[HISS] RuWO4 [I4_1md, No. 109] (remark: doubtful: the cell and its end members may not have kept one structure): ΔH_mix relative to RuO2 (P42/mnm) and WO2 (P42/mnm) = -315.2 meV per atom